Calculated properties

Within DFT (r2SCAN), Ti₃Al₂O [#213] is found to have a permittivity at 633 nm (ε1) of 3.0 and a permittivity at 633 nm (ε2) of 21.

Within DFT (r2SCAN), Y₂Pt₇Al₁₂ [#174] is found to have a permittivity at 633 nm (ε1) of -0.90 and a permittivity at 633 nm (ε2) of 18.

Within DFT (r2SCAN), MgTi₂Pt₂ [#127] is found to have a permittivity at 633 nm (ε1) of -0.74 and a permittivity at 633 nm (ε2) of 23.

Ca₃Ag₄In₄ [#71] was studied in DFT (r2SCAN), where its permittivity at 633 nm (ε1) equals -5.9 and its permittivity at 633 nm (ε2) equals 15.